DFT results

Q: What does LAK give for orthorhombic LaTe₂ (lanthanum ditelluride) (Pmmn, orthorhombic)?
A: The theoretical bandgap energy is 0.0 eV.

Task: estimate the r2SCAN+rVV10 result for Cs2UNp2Se6 (C2/m).
Answer: theoretical bandgap energy 0.6 eV

Q: What does MS0 give for tetragonal Ag₂CaMg₂ (I4/mmm, tetragonal)?
A: The theoretical bandgap energy is 0.0 eV.

Q: What does PBEsol give for tetragonal AuKTe₂ (P4/mbm, tetragonal)?
A: The theoretical bandgap energy is 0.6 eV.

Q: What does HSE06 give for orthorhombic Mg₈O₂S₃SeTe₂ (Pmm2, orthorhombic)?
A: The theoretical bandgap energy is 0.8 eV.

Task: estimate the HSE06 result for monoclinic As₄Ga₂In₃Sb (Cm, monoclinic).
Answer: theoretical bandgap energy 0.2 eV

Q: What does HSE06 give for orthorhombic CuS₃TlZr (Cmcm, orthorhombic)?
A: The theoretical bandgap energy is 1.6 eV.

Q: What does HSE06 give for monoclinic RuSc₂Sn₂ (C2/m, monoclinic)?
A: The theoretical bandgap energy is 0.0 eV.